{"compound": "Ba2Hf3Se8", "space_group": "C2/m", "method": "r2SCAN+rVV10", "electron effective mass for density of states calculations [m_e]": 1.8, "conduction band effective density of states Nc at 300 K [per cm³]": 6e+19, "energy separation to the next conduction band [eV]": 0.06, "hole effective mass [m_e]": 1.1, "density-of-states mass md* for holes [m_e]": 3.0, "effective density of states in the valence band at 300 K [per cm³]": 1.3e+20}
{"compound": "RbNiAsF6", "space_group": "P3", "method": "r2SCAN+U", "electron effective mass for density of states calculations [m_e]": 12, "conduction band effective density of states Nc at 300 K [per cm³]": 1.1e+21, "CB1–CB2 separation within the CBM spin channel [eV]": 0.08, "absolute energy difference between the majority- and minority-spin conduction band edges [eV]": 0.79, "hole effective mass [m_e]": 13, "density-of-states mass md* for holes [m_e]": 13}
{"compound": "RbPu2F7", "space_group": "Cmmm", "method": "r²SCAN", "electron effective mass for density of states calculations [m_e]": 15, "conduction band effective density of states Nc at 300 K [per cm³]": 1.5e+21, "CB1–CB2 separation within the CBM spin channel [eV]": 0.00, "absolute energy difference between the majority- and minority-spin conduction band edges [eV]": 1.08, "hole effective mass [m_e]": 41, "density-of-states mass md* for holes [m_e]": 24}
{"compound": "Ho3GaS6", "space_group": "Cmc2_1", "method": "r²SCAN", "electron effective mass for density of states calculations [m_e]": 2.4, "conduction band effective density of states Nc at 300 K [per cm³]": 9.2e+19, "energy separation to the next conduction band [eV]": 0.00, "hole effective mass [m_e]": 0.78, "density-of-states mass md* for holes [m_e]": 1.6, "effective density of states in the valence band at 300 K [per cm³]": 5.2e+19}
{"compound": "Tl3Y3PaS8", "space_group": "R-3m", "method": "r2SCAN+rVV10", "electron effective mass for density of states calculations [m_e]": 1.8, "conduction band effective density of states Nc at 300 K [per cm³]": 6e+19, "CB1–CB2 separation within the CBM spin channel [eV]": 0.03, "density-of-states mass md* for holes [m_e]": 14, "effective density of states in the valence band at 300 K [per cm³]": 1.3e+21, "E(VB) − E(VB−1) in the spin channel of the valence-band maximum [eV]": 1.25}
{"compound": "KHC3O2", "space_group": "P2_1/c", "method": "r²SCAN", "electron effective mass for density of states calculations [m_e]": 13, "conduction band effective density of states Nc at 300 K [per cm³]": 1.1e+21, "energy separation to the next conduction band [eV]": 0.00, "hole effective mass [m_e]": 30, "density-of-states mass md* for holes [m_e]": 22, "effective density of states in the valence band at 300 K [per cm³]": 2.6e+21}
{"compound": "Ba2CoTiO6", "space_group": "C2/m", "method": "r2SCAN+U", "electron effective mass for density of states calculations [m_e]": 12, "conduction band effective density of states Nc at 300 K [per cm³]": 9.8e+20, "CB1–CB2 separation within the CBM spin channel [eV]": 0.11, "hole effective mass [m_e]": 4.8, "density-of-states mass md* for holes [m_e]": 3.9, "effective density of states in the valence band at 300 K [per cm³]": 2e+20}
{"compound": "Y2InCl7", "space_group": "Pnma", "method": "r2SCAN+rVV10", "electron effective mass for density of states calculations [m_e]": 2.2, "conduction band effective density of states Nc at 300 K [per cm³]": 8.5e+19, "energy separation to the next conduction band [eV]": 0.00, "hole effective mass [m_e]": 3.3, "density-of-states mass md* for holes [m_e]": 9.2, "effective density of states in the valence band at 300 K [per cm³]": 7.1e+20}